Simulation summary

cubic Rb2NaScI6 (Fm-3m) was studied in r2SCAN+rVV10, where its formation energy relative to the convex hull equals 37 meV atom⁻¹, its cohesive energy per atom equals 3.10 eV atom⁻¹, its volumetric mass density equals 4.03 g/cm3 and its E_form (SOC) equals -1.515 eV atom⁻¹.
Within DFT-r2SCAN, SrPtGe (P-6m2) is found to have an Im ε_inter at ħω = 3 eV of 5.0 and an Im ε_inter at ħω = 5 eV of 5.2.
cubic TaNbW2 (F-43m) was studied in DFT-r2SCAN, where its Im ε_inter at ħω = 0.5 eV equals 45, its Im ε_inter at ħω = 0.75 eV equals 33, its Im ε_inter at ħω = 1 eV equals 15, its Im ε_inter at ħω = 1.25 eV equals 18, its Im ε_inter at ħω = 1.5 eV equals 22 and its Im ε_inter at ħω = 2 eV equals 21.
tetragonal Sc2HfCu (P4/mmm) was studied in DFT-r2SCAN, where its first-neighbor distance r(Sc–Cu) equals 2.81 Å and its d_NN(Hf–Hf) equals 3.17 Å.
Tb9Sb5O5 (P4/n) was studied in DFT-r2SCAN, where its mean Bader atomic volume of terbium equals 17.2 Å^3, its mean Bader atomic volume of antimony equals 42.1 Å^3 and its mean Bader atomic volume of oxygen equals 13.6 Å^3.
Mn2SbO2(PO4) (Pnma) was studied in r2SCAN+U, where its average volume per atom equals 13.1 A^3/atom.
Tl2CdPbS4 (P42/mcm) was studied in DFT-HSE06 (remark: doubtful: it includes the strain energy of another functional's geometry), where its energy per atom referenced to the I-42m atomic arrangement equals 117.9 meV atom⁻¹.
An As vacancy (V(As)) in monoclinic Be2Ge2AsP3 (C2) was studied in DD-RSH-CAM, where its (+1/0) donor level above the valence band equals 0.50 eV, its (+1/0) donor level below the conduction band equals 1.03 eV, its (0/-1) acceptor level above the valence band equals 0.97 eV and its (0/-1) acceptor level below the conduction band equals 0.56 eV.
orthorhombic Tl2CeBr5 (Pnma) was studied in r2SCAN+U, where its formation energy relative to the convex hull equals 0.0 meV atom⁻¹ and its volumetric mass density equals 5.93 g/cm3.
Within SevenNet-l3i5 (machine-learned potential), orthorhombic TiNbCu4Al2 (Pmm2) (remark: without LO-TO splitting) is found to have a top zone-centre optical mode of 328 1/cm.
Within r2SCAN + SOC, LiIO2F2 (Cmcm) is found to have a spin-splitting energy ΔE (VB) of 0.00 meV, an α (VB spin splitting) of 0.00 eV Å, a SOC-induced conduction-band spin splitting of 0.00 meV and a CB spin-splitting coefficient α of 0.00 eV Å.
Within SCAN, cubic Sc3Ru4Sn (Im-3m) is found to have a heat of formation of -0.63 eV atom⁻¹.
Within DFT-r2SCAN, orthorhombic V2Fe3Ni3 (Pmmm) is found to have a heat of formation of -0.12 eV atom⁻¹.
Within DFT-r2SCAN, tetragonal Ag2CdO4 (I41/amd) (at 300 K) is found to have a median group speed of heat-carrying modes in the direction of best heat conduction of 3.4 km s⁻¹ and a median heat-carrier lifetime in the most thermally conductive direction of 5.8 ps.
Al on As's site in Ba3Al3As5 (R-3c) (site 36f at 0.06 0.2 0.31, in the growth that favours it most) was studied in r2SCAN+rVV10 with HSE06 band edges, where its E_form (E_F at midgap) equals 2.15 eV.
orthorhombic V7Ga3H2 (Cmmm) was studied in DFT-r2SCAN, where its average volume per atom equals 11.6 A^3/atom.